DFT results

With r²SCAN+rVV10 with HSE06 band edges, we obtain for a vacant tellurium site (Va_Te) in NaPrTe2 in No. 227 (in the growth that favours it most) (remark: further charges may be stable) a formation energy with Fermi level in mid gap of 0.65 eV. With r²SCAN with HSE06 band edges, we obtain for a strontium-on-silver substitution (Sr_Ag) in 2H-silver cobalt oxide in No. 194 (in the growth that favours it most) (remark: further charges may be stable) a formation energy with Fermi level in mid gap of 3.26 eV. With r²SCAN with HSE06 band edges, we obtain for Si on As's site in BiAsO4 in P21/c (in the growth that favours it most) (remark: further charges may be stable) a formation energy with Fermi level in mid gap of 0.36 eV. With r²SCAN with HSE06 band edges, we obtain for a vacant fluorine site (Va_F) in burpalite (Na2CaZrSi2O7F2) (site 4e at 0.13 0.61 0.52, in the growth that favours it most) (remark: further charges may be stable) a formation energy with Fermi level in mid gap of -0.30 eV. Calculations on a phosphorus-on-sulfur substitution (P_S) in CuNbS3 in No. 62 (site 4c at 0.28 0.25 0.4, in the growth that favours it most) with r²SCAN with HSE06 band edges yield a formation energy with Fermi level in mid gap of 2.09 eV. Calculations on a tin-on-antimony substitution (Sn_Sb) in Zr2Pt2GaSb in No. 122 (in the growth that favours it most) with r²SCAN with HSE06 band edges yield a formation energy with Fermi level in mid gap of 0.03 eV. With r²SCAN with HSE06 band edges, we obtain for a vacant strontium site (Va_Sr) in Sr2Zn2As3 in No. 12 (site 4i at 0.23 0 0.84, in the growth that favours it most) (remark: further charges may be stable) a formation energy with Fermi level in mid gap of 0.98 eV. Calculations on interstitial hydrogen (H_i) in pseudowollastonite-type YSiO2N in No. 15 (in the growth that favours it most) with r²SCAN with HSE06 band edges (remark: By its imaginary polar vibration the perfect crystal would distort at 0 K, and these numbers are for the undistorted form) yield a formation energy with Fermi level in mid gap of 0.80 eV.